First-principles data

HSE06 with spin-orbit coupling gives ZrO2 (Pbcn) a ΔE$_{g}$ (smallest vertical gap minus band gap, HSE06 with SOC) of 0.00 eV and an E$_{g}$(HSE06) − E$_{g}$(HSE06+SOC) of 0.00 eV.
HSE06 with spin-orbit coupling predicts that palladium disulfide (P2$_{1}$/c) has a ΔE$_{g}$ (smallest vertical gap minus band gap, HSE06 with SOC) of 0.44 eV and an E$_{g}$(HSE06) − E$_{g}$(HSE06+SOC) of 0.00 eV.
HSE06 with spin-orbit coupling predicts that YSb$_{3}$S$_{6}$ (P2$_{1}$/m) has a ΔE$_{g}$ (smallest vertical gap minus band gap, HSE06 with SOC) of 0.00 eV and an E$_{g}$(HSE06) − E$_{g}$(HSE06+SOC) of 0.09 eV.
HSE06 with spin-orbit coupling gives CuHgZnAlTe4 (I-4) a ΔE$_{g}$ (smallest vertical gap minus band gap, HSE06 with SOC) of 0.00 eV and an E$_{g}$(HSE06) − E$_{g}$(HSE06+SOC) of 0.25 eV.